{"formula": "B-niobium pentoxide", "case": "Ti-for-Nb substitution (Ti_Nb)", "xc": "DD-RSH-CAM", "(+2/+3) charge transition level below the CBM [eV]": 3.30, "(-1/+2) charge transition level above the VBM [eV]": 1.89, "(-1/+2) charge transition level below the CBM [eV]": 3.01}
{"formula": "Co2Y2La3", "sg": "No. 12", "xc": "r2SCAN meta-GGA", "occupation n_5d per La atom": 2.5, "EF-referenced center of mass of the occupied La 5d partial DOS [eV]": -1.44, "occupation n_4f per La atom": 0.2, "EF-referenced center of mass of the occupied La 4f partial DOS [eV]": -1.11, "occupation n_4d per Y atom": 1.9, "EF-referenced center of mass of the occupied Y 4d partial DOS [eV]": -1.24}
{"formula": "Fe2Gd", "sg": "No. 227", "case": "neutral interstitial C atom (C_i), 24-atom host supercell, Fe-rich regime", "xc": "PET-OMat-S (machine-learned potential)", "energy of formation [eV]": -0.74}
{"formula": "InMoHf2", "sg": "No. 123", "case": "pressurized to 6 GPa", "xc": "DFT (PBEsol)", "calculated band gap [eV]": 0.00}
{"formula": "V5As3(110) surface", "sg": "No. 140", "case": "top layer a half-occupied layer of As, then 2 V", "xc": "r2SCAN meta-GGA", "vertical relaxation of surface arsenic (negative towards the centre of the slab) [Å]": -0.10}
{"formula": "AuZr2", "sg": "No. 12", "xc": "r2SCAN meta-GGA", "DOS at EF with SOC [per eV per atom]": 0.76}
{"formula": "CuSO4", "sg": "C2/c", "xc": "r2SCAN meta-GGA", "calculated Eg (direct) [eV]": 1.83}
{"formula": "In2GeAs", "sg": "No. 115", "xc": "r2SCAN meta-GGA", "B0 [GPa]": 50}
{"formula": "Ba4B2ON4", "sg": "No. 64", "case": "hole carriers", "xc": "r2SCAN with spin–orbit coupling", "thermoelectric power (TEP) at 300 K with doping of 1e+18 per cubic centimetre [uV/K]": 661, "thermoelectric power (TEP) at 300 K with doping of 1e+19 per cubic centimetre [uV/K]": 462, "thermoelectric power (TEP) at 300 K with doping of 1e+20 per cubic centimetre [uV/K]": 264, "thermoelectric power (TEP) at 300 K with doping of 1e+21 per cubic centimetre [uV/K]": 75}
{"formula": "Ti3AlC2/H-terminated diamond(100) interface", "xc": "r2SCAN with HSE06 band edges", "remark": "this method failed its lab check", "Schottky barrier Φn [eV]": 4.86}
{"formula": "Rb3LuNb2O8", "sg": "P-3m1", "xc": "r2SCAN meta-GGA", "calculated Eg (direct) [eV]": 4.98}
{"formula": "AgCaAsO4", "sg": "No. 62", "xc": "HSE06 hybrid DFT", "calculated band gap [eV]": 3.47}
{"formula": "ZnNi2Y2", "sg": "No. 71", "xc": "r2SCAN meta-GGA", "single-crystal elastic constant C11 [GPa]": 149, "single-crystal elastic constant C12 [GPa]": 73.2, "single-crystal elastic constant C13 [GPa]": 74.0, "single-crystal elastic constant C22 [GPa]": 136, "single-crystal elastic constant C23 [GPa]": 60.4, "single-crystal elastic constant C33 [GPa]": 143}
{"formula": "SnPbSe2", "sg": "No. 123", "case": "+1.6% equibiaxial strain in (001)", "xc": "r2SCAN meta-GGA", "mean atomic volume [A^3/atom]": 29.2}
{"formula": "BaK2P2O7", "sg": "No. 155", "xc": "HSE06 hybrid DFT", "calculated Eg (direct) [eV]": 6.32, "calculated band gap with SOC [eV]": 6.24}
{"formula": "barium metavanadate", "sg": "No. 12", "xc": "r2SCAN meta-GGA", "average Ba Bader charge [e]": 1.69, "average V Bader charge [e]": 2.30, "average O Bader charge [e]": -1.05}
{"formula": "FeZrHfGe2", "sg": "No. 12", "xc": "r2SCAN meta-GGA", "largest magnetic moment from the spin density integrated over an atomic sphere [μ_B]": 2.10}
{"formula": "Cu(001)/LiGaO2(010) interface", "xc": "r2SCAN+rVV10 with HSE06 band edges", "Schottky barrier Φn [eV]": 1.68}
{"formula": "PtPd2Nb", "sg": "No. 123", "xc": "DFT (PBEsol)", "B0 [GPa]": 241}
{"formula": "SrPd2GeSi", "sg": "P4/nmm", "xc": "r2SCAN meta-GGA", "reflectance (λ = 450 nm) [%]": 53, "reflectance (λ = 550 nm) [%]": 68, "reflectance (λ = 633 nm) [%]": 72, "reflectance (λ = 650 nm) [%]": 73}
{"formula": "ZnAuRu", "sg": "No. 129", "xc": "r2SCAN meta-GGA", "electric field gradient asymmetry η at the ruthenium nucleus": 0.00, "electric field gradient Vzz at Zn [×10²¹ V/m²]": -0.72, "electric field gradient asymmetry η at the zinc nucleus": 0.00}
{"formula": "HgAg2SiSeS3", "sg": "No. 8", "xc": "G₀W₀@r2SCAN (with r2SCAN's spin-orbit coupling added)", "smallest direct bandgap in single-shot GW (G₀W₀) with spin–orbit effects [eV]": 1.65, "calculated energy difference between the lowest direct and fundamental quasiparticle gaps (G₀W₀ including spin–orbit coupling) [eV]": 0.17}
{"formula": "ordered Y3RhTe1.5S0.5", "sg": "No. 12", "xc": "r2SCAN+rVV10", "mean Y Bader volume [Å³]": 16.2, "mean Rh Bader volume [Å³]": 33.6, "mean Te Bader volume [Å³]": 39.7, "mean S Bader volume [Å³]": 28.7}
{"formula": "Mn4CsO8", "sg": "No. 12", "xc": "r2SCAN+U", "single-crystal elastic constant C44 [GPa]": 4.7, "single-crystal elastic constant C55 [GPa]": 5.1, "single-crystal elastic constant C66 [GPa]": 69.7, "single-crystal elastic constant C15 [GPa]": 1.8, "single-crystal elastic constant C25 [GPa]": -1.0, "single-crystal elastic constant C35 [GPa]": 1.7}
{"formula": "CaSb2O4", "sg": "P42/mbc", "xc": "r2SCAN meta-GGA", "hole effective mass in the ab plane [m0]": 2.0, "mh* (∥ c) [m0]": 1.5}
{"formula": "ZnAu4PdMg2", "sg": "No. 123", "case": "Ga-for-Au substitution (Ga_Au), 1 of 16 replaced", "xc": "DFT (PBEsol)", "remark": "doubtful", "DOS within ~0.4 eV of EF [states/eV per atom]": 0.290}
{"formula": "GaTi2ScC", "sg": "No. 123", "xc": "r2SCAN meta-GGA", "free-carrier plasma frequency [eV]": 3.40, "vF,rms [×10⁵ m/s]": 3.47, "λ × ρ0 [×10⁻¹⁶ Ω m²]": 14.9, "smallest intraband plasma frequency [eV]": 3.31, "ωp,max [eV]": 3.57, "ρ0λ along the best axis [×10⁻¹⁶ Ω m²]": 14.1}
{"formula": "SnTaZrS6", "sg": "No. 156", "xc": "rVV10", "remark": "without LO-TO splitting", "highest optical phonon frequency at Γ [cm^-1]": 350}
{"formula": "In11K8", "sg": "No. 167", "xc": "r2SCAN meta-GGA", "nearest-neighbour spacing d(In–In) [Å]": 2.96, "closest K–In contact distance [Å]": 3.61}
{"formula": "ZnAgSH", "sg": "No. 166", "case": "at the lattice parameters of NaZnSH", "xc": "r2SCAN meta-GGA", "lowest zone-center optical phonon frequency (negative if imaginary) [cm^-1]": -98.03, "orientationally averaged electronic relative permittivity εr,∞": 6.829, "directionally averaged long-wavelength refractive index": 2.613, "optical anisotropy Δn (ne − no)": 0.019}
{"formula": "lead iodide", "sg": "No. 186", "xc": "r2SCAN+rVV10", "exfoliation energy (E_exf) [meV/Å^2]": 11.4, "exfoliation energy [meV/atom]": 68, "IE (monolayer) [eV]": 6.62}
{"formula": "Pt5RhZr2", "sg": "No. 55", "xc": "r2SCAN meta-GGA", "free-carrier plasma frequency [eV]": 3.31, "vF,rms [×10⁵ m/s]": 3.83, "λ × ρ0 [×10⁻¹⁶ Ω m²]": 20.1, "smallest intraband plasma frequency [eV]": 3.23, "ωp,max [eV]": 3.42, "ρ0λ along the best axis [×10⁻¹⁶ Ω m²]": 19.2}